DFT results

MgCd4SeTe4 (Imm2) was studied in HISS, where its m<sub>e</sub>* equals 0.13 m_0.
Ba<sub>2</sub>GdCu<sub>5</sub>S<sub>6</sub> (C2/m, #12) was studied in r²SCAN, where its m<sub>e</sub>* equals 0.81 m_0.
Within r²SCAN, BaNd<sub>2</sub>PdO<sub>5</sub> (P4/mbm, #127) is found to have a m<sub>e</sub>* of 3.30 m_0.
Within mTASK, Mg<sub>5</sub>S<sub>4</sub>Se (C2/m, #12) (remark: doubtful) is found to have a m<sub>e</sub>* of 0.37 m_0.
Ga2AlPAs2 (P3m1) was studied in mTASK, where its m<sub>e</sub>* equals 0.12 m_0.
Within GGA-PBEsol, CsKBa<sub>2</sub>Sb<sub>2</sub> (P-6m2, #187) (superlattice with 2/2 periodicity) is found to have a m<sub>e</sub>* of 0.26 m_0.
Zr<sub>2</sub>Ru<sub>3</sub>Bi<sub>2</sub> (R3m, #160) was studied in r²SCAN, where its m<sub>e</sub>* equals 0.55 m_0.
Within r2SCAN+rVV10, Cs<sub>2</sub>RbHoCl<sub>6</sub> (P2<sub>1</sub>/c, #14) is found to have a m<sub>e</sub>* of 2.40 m_0.
Within LDA, Sr<sub>2</sub>MgS<sub>3</sub> (P-3m1, #164) is found to have a m<sub>e</sub>* of 0.41 m_0.
Within r2SCAN+rVV10, NH<sub>4</sub>VO<sub>2</sub>(SO<sub>4</sub>)·3H<sub>2</sub>O (P2<sub>1</sub>, #4) is found to have a m<sub>e</sub>* of 5.50 m_0.
CsBiP<sub>2</sub>S<sub>6</sub> (P2<sub>1</sub>, #4) was studied in r2SCAN+rVV10, where its m<sub>e</sub>* equals 6.00 m_0.
YRhTe (F-43m, #216) was studied in r²SCAN, where its m<sub>e</sub>* equals 0.14 m_0.
KNa<sub>2</sub>H<sub>3</sub> (Immm, #71) was studied in r²SCAN, where its m<sub>e</sub>* equals 0.77 m_0.
HgZnTe<sub>2</sub> (R3m, #160) was studied in r2SCAN+rVV10, where its m<sub>e</sub>* equals 0.05 m_0.
CaSnCl<sub>4</sub> (C2/m, #12) was studied in LDA, where its m<sub>e</sub>* equals 0.83 m_0.
Within GGA-PBEsol, RbCdYBr6 (P312) is found to have a m<sub>e</sub>* of 0.56 m_0.